Formula & Symmetry & Case & Functional & Remark & Result \\
\hline
Sc2Se3 & - & Pb substituting for Sc in a sheet, 1 in 14 & r2SCAN+rVV10 & - & total spin moment m$_{s}$ of the cell 1 μB; largest atomic spin magnetic moment 0.148 μB \\
K$_{3}$Bi(0001)/InP(110) heterojunction & - & - & r2SCAN+rVV10 with HSE06 band edges & - & VBO (K$_{3}$Bi − InP) 1.43 eV; CBO (K$_{3}$Bi − InP) 0.220 eV \\
Rb$_{2}$CuF$_{5}$ & No. 123 & - & r2SCAN & - & mean Bader charge on rubidium atoms 0.92 e; mean Bader charge on copper atoms 1.73 e; mean Bader charge on fluorine atoms -0.71 e \\
CdS(10$\bar{1}$0) contacted by VSi$_{2}$ & - & - & r2SCAN with HSE06 band edges & this method failed a lab check: a barrier's change between two contacts on one III–V crystal; this method failed a lab check: a barrier's change between two nitrides or other such compounds on Si or Ge & n-type Schottky barrier height 0.318 eV; p-type Schottky barrier height 1.85 eV \\
lead(II) tellurite (PbTeO$_{3}$) & No. 76 & holes in the valence band & r2SCAN + SOC & - & thermopower at 300 K for a doping level of 1e+18 cm⁻³ 711 μV K⁻¹; thermopower at 300 K for a doping level of 1e+19 cm⁻³ 513 μV K⁻¹; thermopower at 300 K for a doping level of 1e+20 cm⁻³ 318 μV K⁻¹; thermopower at 300 K for a doping level of 1e+21 cm⁻³ 146 μV K⁻¹ \\
HfCd & P4/nmm & - & r2SCAN, for its lowest face & - & specific surface energy 1.02 J m⁻²; work function Φ 3.55 eV \\
InB$_{3}$As$_{2}$Sb$_{2}$ & No. 5 & - & r2SCAN & - & calculated bandgap 0.23 eV \\
O3-sodium cobalt oxide & No. 166 & - & r2SCAN+U & - & heat of formation -1.53 eV atom⁻¹ \\
K3UI2Br6 & C2/m & - & r2SCAN+U & - & iodine electric field gradient (V$_{zz}$) 4.51 ×10²¹ V/m²; electric field gradient asymmetry η at the iodine nucleus 0.71; I NQCC (absolute value) 75.0 MHz; highest zero-field quadrupole resonance frequency of the I nuclei 20.8 MHz \\
Cu4Cd2SiGeS8 & Pm & - & PBEsol & - & softest optical mode frequency at q = 0 (negative if unstable) 48.35 cm⁻¹ \\
Bi$_{3}$Al$_{5}$O$_{12}$ & No. 230 & - & HSE06 & - & calculated bandgap 4.36 eV \\
La$_{6}$RhZn & No. 139 & - & r2SCAN & - & d(log moment)/d(log volume) 1.00; bulk modulus (K) 37.4 GPa \\
Ni$_{2}$HfSb & No. 194 & - & PBEsol & - & rigidity modulus 69 GPa; Young's modulus 182 GPa \\
Li$_{5}$CuS$_{3}$ & No. 15 & - & HSE06 & - & calculated bandgap 3.48 eV \\
SrAg3O4 & Pm-3n & - & r2SCAN & - & unscreened Drude plasma energy 2.94 eV; lowest plasmon energy 1.68 eV; energy width of the transparent range above the plasmon 0.12 eV; α$_{s}$ (opaque sample) 57 %; luminous transmittance of a 10 nm thick film 64 %; mean imaginary part of the interband dielectric function from 800 to 2500 nm 11 \\
YScRhPt & No. 99 & - & r2SCAN & - & V/N 18.8 Å³/atom \\
HgZnIn$_{2}$Ga$_{2}$Sn$_{2}$As$_{2}$P$_{6}$ & No. 1 & - & r2SCAN+rVV10 & - & hydrogenic donor binding energy 4.3 meV; hydrogenic donor radius 118.6 angstrom; ε$_{static}$ (point-charge screening) 14.2 \\
amorphous Al0.5Mg0.5O0.91N0.23 on monolayer WS2 & - & - & r2SCAN & a learned potential made the glass; this method failed its lab check & density of the dielectric 2.876 g cm⁻³; high-frequency dielectric constant of the insulator 3.073 \\
Nb2InSn & C2/m & - & r2SCAN & - & heat of formation -0.14 eV atom⁻¹ \\
BaScHS$_{2}$ & No. 123 & - & r2SCAN & - & heat of formation -1.88 eV atom⁻¹ \\
BaCrS$_{3}$ & No. 62 & - & r2SCAN & - & magnetic moment per atom 0.00 μB/atom \\
BaCuZnF$_{7}$ & No. 11 & - & r2SCAN & - & ρ 5.03 g cm⁻³; cohesive energy E$_{c}$ 4.11 eV atom⁻¹ \\
Mg$_{2}$FeRuGe$_{2}$ & No. 72 & - & r2SCAN & - & magnesium electric field gradient (V$_{zz}$) -1.48 ×10²¹ V/m²; electric field gradient asymmetry η at the magnesium nucleus 0.27; Mg NQCC (absolute value) 7.10 MHz; highest zero-field quadrupole resonance frequency of the Mg nuclei 2.10 MHz; iron electric field gradient (V$_{zz}$) 2.71 ×10²¹ V/m²; electric field gradient asymmetry η at the iron nucleus 0.40 \\
indium oxide chloride (InOCl) & No. 59 & - & rev-vdW-DF2 & - & softest optical mode frequency at q = 0 (negative if unstable) 75.00 cm⁻¹; direction-averaged lattice contribution to the thermal conductivity at 300 K 7.177 W/(m K); directionally averaged lattice thermal conductivity at 300 K without isotope scattering 7.250 W/(m K) \\
Ti$_{5}$Ga & No. 65 & ε_[001] = +3%, uniaxial & r2SCAN & - & lattice constant a 3.994 angstrom; b 12.14 angstrom; length of lattice vector c 4.126 angstrom; ρ 5.129 g cm⁻³; avg. NN distance r$_{NN}$ 2.832 angstrom; smallest first-neighbour distance of titanium 2.821 angstrom \\
La$_{3}$CuAl$_{3}$Sn$_{2}$ & No. 189 & - & r2SCAN & - & rigidity modulus 32.8 GPa; Young's modulus 84.2 GPa; lateral contraction ratio ν 0.28; ρ 5.91 g cm⁻³; bulk modulus (K) 64.1 GPa; elastic anisotropy (universal index) 1.9 \\
Cd3HgSe3Te & Cm & - & HSE03 & - & V/N 30.7 Å³/atom \\
V$_{3}$W$_{6}$Cr$_{2}$ & No. 12 & - & r2SCAN & - & plasma frequency 4.20 eV; root mean square (RMS) electron velocity on the Fermi surface 4.90 ×10⁵ m/s; bulk resistivity × electron mean free path 15.0 ×10⁻¹⁶ Ω m²; min. plasma freq. 3.58 eV; maximum plasma frequency 4.61 eV; ρ$_{0λ}$ along the best axis 12.9 ×10⁻¹⁶ Ω m² \\
Y$_{6}$Cu$_{5}$ & No. 71 & - & r2SCAN & - & reflectance at 450 nm 38 %; reflectance at 550 nm 44 %; reflectance at 633 nm 53 %; reflectance at 650 nm 55 % \\
Y4Al2O & I4/mmm & - & r2SCAN & the crystal is unstable & energy liberated by reaction with solid Al 2.56 eV per Al atom \\
Zn2TeS & Cm & - & AMSET without the carriers' screening of phonons (r2SCAN's bands fitted to HSE06's, with spin-orbit coupling) & - & p-type carrier mobility at 600 K computed with AMSET 20 cm2/V·s; (S²σ)_max for hole doping (AMSET, T = 600 K) 11.2 μW/(cm K²); Seebeck coefficient calculated with AMSET at 600 K and a hole concentration of 10¹⁹ cm⁻³ 394 μV K⁻¹; figure of merit zT at 600 K and optimal hole doping, using an assumed value of κ$_{l}$ 0.49; hole mobility μ$_{h}$ at 600 K along the second-highest-mobility axis (AMSET) 7 cm2/V·s; hole POP scattering rate at 600 K (undoped crystal) 154.4 per ps \\
α-Al2O3 & R-3c & N on O's site next to Zn on Al's site & HSE06 & N_O–Zn_Al(+4) may not be converged & complex binding energy (energy released on pairing) for N$_{O}^{•••}$ + Zn$_{Al}^{•}$ -> (N$_{O}$–Zn$_{Al}$)$^{••••}$ 1.67 eV \\